r2SCAN+rVV10 gives Ba2MgP2 (Ibam) (at 300 K) a lattice thermal conductivity (a) of 1.9 W/(m K), a lattice thermal conductivity (b) of 1.7 W/(m K) and a lattice thermal conductivity (c) of 2.9 W/(m K). r2SCAN with HSE06 band edges predicts that Be on B's site in Li2B6O9F2 (Cc) (site 4a at 0.04 0.37 0.6, in the growth that favours it most) (remark: further charges may be stable) has a formation energy with Fermi level at valence band top (charge 0) of 1.65 eV and a formation energy with Fermi level at valence band top (charge -1) of 4.74 eV. rVV10 gives monoclinic C16H12S2 (No. 4) (remark: doubtful) a hole mass (harmonic mean over directions) of 5.599 m_e. HSE06 gives tetragonal AlNi2Ti2Sb (No. 122) a calculated band gap of 0.8 eV. r²SCAN predicts that tetragonal CrGaPtO6 (No. 102) has a formation energy of -1.5 eV per atom. HSE06 gives rhombohedral CrCs4GeBr12 (No. 166) a magnetic moment of 0.1 μB per atom. r²SCAN predicts that Ac2IrHg (R-3m) has a mean Bader basin volume (Ac) of 28.4 Å³, a mean Bader basin volume (Ir) of 34.6 Å³ and a mean Bader basin volume (Hg) of 41.3 Å³. r²SCAN predicts that orthorhombic Cu2NiSc3 (No. 65) has an interband ε2 (0.5 eV) of 90, an interband ε2 (0.75 eV) of 28, an interband ε2 (1 eV) of 13, an interband ε2 (1.25 eV) of 7.6, an interband ε2 (1.5 eV) of 6.2 and an interband ε2 (2 eV) of 6.2. r²SCAN predicts that orthorhombic ZnCoMg2 (No. 44) has a resistivity times mean free path along worst axis of 26.5 ×10⁻¹⁶ Ω m². r2SCAN+rVV10 shifted to the HSE06 gap predicts that monoclinic TcBr3Cl (No. 9) has a refractive index at long wavelengths of 2.33, an electronic permittivity of 5.44, a refractive index at 589 nm of 2.60, a birefringence at long wavelengths of 0.093, a birefringence at 589 nm of 0.115 and an onset of direct absorption at 1 per μm of 2.45 eV. r2SCAN+rVV10 gives monoclinic EuCa2I6 (No. 12) an electron effective mass of 0.64 electron masses. r²SCAN predicts that tetragonal Ga4AgPt3Y2 (No. 115) has a states at the Fermi level per eV per atom of its element (Y 4d) of 0.81, a states at the Fermi level per eV per atom of its element (Pt 5d) of 0.28, a states at the Fermi level per eV per atom of its element (Ag 4d) of 0.096, a states at the Fermi level per eV per atom of its element (Ga 4s) of 0.035 and a states at the Fermi level per eV per atom of its element (Ga 4p) of 0.45. HSE06+SOC gives holes in monoclinic LiGaN4H8 (No. 4) a Seebeck coefficient at 300 K (doping 1e+18 per cm³) of 623 μV/K, a Seebeck coefficient at 300 K (doping 1e+19 per cm³) of 425 μV/K, a Seebeck coefficient at 300 K (doping 1e+20 per cm³) of 233 μV/K and a Seebeck coefficient at 300 K (doping 1e+21 per cm³) of 78 μV/K. r2SCAN+rVV10 gives monoclinic CoGe(100)/monoclinic MgWO4(110) (remark: this method failed a lab check: work of separation) a work of separation of 0.94 J/m². r²SCAN predicts that orthorhombic PtRhW2 (No. 25) has a states at Fermi level with spin-orbit coupling of 0.47 per eV per atom and a cohesive energy with spin-orbit coupling of 6.60 eV/atom. r²SCAN gives orthorhombic RbB2NbO6 (No. 31) a lattice constant a of 7.487 Å, a lattice constant b of 3.966 Å and a lattice constant c of 9.467 Å. r²SCAN gives monoclinic KRbS5 (No. 8) (remark: without LO-TO splitting) a highest zone-center phonon of 496 cm⁻¹. r²SCAN gives trigonal Eu2H3Br (No. 164) (at 300 K) a median free path (heat carriers) of 11 nm, a median speed (heat carriers) of 1.6 km/s and a median lifetime (heat carriers) of 7.3 ps. r2SCAN+rVV10 gives tetragonal InGaAs2(100) [zincblende (110)]/chalcopyrite CuAlTe2(110) a work of separation of 1.25 J/m², a shortest distance across of 2.34 Å and an interface dipole of 0.04 eV. WC predicts that orthorhombic Al2Cu2PtRu3 (No. 69) (remark: doubtful: it includes the strain energy of another functional's geometry) has an energy of mixing from Pt2CuAl and Ru2CuAl in the P4/mmm structure of 20.79 meV/atom. HSE06 gives an iron dopant on a silver site in rhombohedral AgNCO (No. 148) (1 in 6) a substitution energy of -0.1 eV. r2SCAN+rVV10 gives La6Ge2SeS3 (C2/m) a field gradient Vzz (Ge) of -0.61 ×10²¹ V/m², a field gradient's asymmetry (Ge) of 0.74, a quadrupole coupling size (Ge) of 2.88 MHz, a highest NQR line (Ge) of 0.457 MHz, a field gradient Vzz (Se) of -2.64 ×10²¹ V/m² and a field gradient's asymmetry (Se) of 0.63. r²SCAN predicts that Ca2CrNbO6 (Fm-3m) has a Curie Weiss temperature of -277 K. r²SCAN predicts that triclinic VPdSrO5 (No. 2) has a highest phonon frequency of 935 cm-1, a highest longitudinal phonon frequency at gamma of 915 cm-1, a mean phonon frequency of 357 cm-1, a Debye temperature of the mean phonon frequency of 685 K, a widest phonon gap of 71 cm-1 and a zero point energy of 66.4 meV/atom. vdW-DF-C09 predicts that rhombohedral PtSnTiS6 (No. 146) has a volume of 20 Å³ per atom. r2SCAN+rVV10 predicts that cubic AuOsSc2 (No. 225) has a density of 11.32 g/cm³, an energy above competing phases of 95 meV/atom, a cohesive energy of 5.83 eV/atom and a states at Fermi level of 0.55 per eV per atom. r²SCAN gives orthorhombic TiAsTe (No. 71) a bulk modulus of 87 GPa. r²SCAN predicts that rhombohedral GaAu2Sr (No. 166) has a formation energy of -0.6 eV per atom. r2SCAN+rVV10 predicts that orthorhombic ZrGeF6 (No. 67) has a field gradient Vzz (Zr) of 4.18 ×10²¹ V/m², a field gradient's asymmetry (Zr) of 0.25, a quadrupole coupling size (Zr) of 17.8 MHz, a highest NQR line (Zr) of 5.27 MHz, a field gradient Vzz (Ge) of -5.51 ×10²¹ V/m² and a field gradient's asymmetry (Ge) of 0.21. r2SCAN+rVV10 gives Tl2U2TiS6 (C2/m) a calculated band gap with spin-orbit coupling of 0.00 eV. r²SCAN predicts that scheelite-type BiLiF4 has an electron effective mass of 1.70 electron masses. HSE06 predicts that monoclinic CrLi2I4 (No. 12) has a mean distance from the I site to its first shell of neighbours of 2.977 Å.